DFT results

Task: estimate the DFT (PBEsol) result for Mg3PI3 (Pm).
Answer: bulk modulus B_0 19 GPa

Q: What does r2SCAN meta-GGA give for Ag₆SrBa₅ (Cmmm)?
A: The bulk modulus B_0 is 26 GPa.